First-principles data

1. Ni5SiTe2 in I4/mmm, no. 139: r2SCAN meta-GGA cell volume V 258.6 Å³, number of atoms in the cell 16, volume per atom 16.16 Å³
2. Zn3PtO5 in C2/m, no. 12: r2SCAN meta-GGA cell volume V 391.3 Å³, number of atoms in the cell 36
3. GaSb: GGA-PBE unit cell volume (8 atoms) 240.3 Å³
4. La4Sn2Sb in I-42d: r2SCAN meta-GGA unit cell volume (Z = 4) 943.0 Å³
5. CrAu3 in Pm-3m: r2SCAN meta-GGA (remark: not the ground state) unit cell volume 68.60 Å³, number of atoms in the cell 4
6. AlPO4 in P6422: SevenNet-0 (machine-learned potential) volume of the conventional unit cell (18 atoms) 262.1 Å³, volume per atom 14.56 Å³
7. NbZnGa2 in P4/mmm: r2SCAN meta-GGA unit cell volume 61.32 Å³, number of atoms in the cell 4
8. Pt12GaPbAl2 in I4/mmm, no. 139: GGA-PBEsol cell volume V (32 atoms) 485.2 Å³
9. PbTe in P63/mmc, no. 194: GFN1-xTB (tight binding) unit cell volume 120.5 Å³, number of atoms in the cell 4
10. Si4C3Ge in P-43m, no. 215: PBE+D3(BJ) volume of the unit cell 100.5 Å³, number of atoms in the cell 8
11. Ag2CuInSe4 in I-42m, no. 121: PET-OMAD-S (machine-learned potential) volume of the conventional unit cell 352.2 Å³, number of atoms in the cell 16
12. Sm3Tl5 in Cmmm, no. 65: r2SCAN meta-GGA volume of the conventional unit cell 444.8 Å³, number of formula units Z 2, volume per atom 27.80 Å³
13. FeBN2 in P-6m2, no. 187: rev-vdW-DF2 conventional cell volume 42.71 Å³, number of formula units Z 1
14. BC20BrF14 in P-1, no. 2: r2SCAN+rVV10 volume of the unit cell 892.8 Å³, number of atoms in the cell 72
15. SrMnRuP2 in I-4m2, no. 119: r2SCAN meta-GGA volume of the unit cell (Z = 2) 183.2 Å³
16. CO2-V: rVV10 unit cell volume (Z = 4) 93.27 Å³, volume per atom 7.772 Å³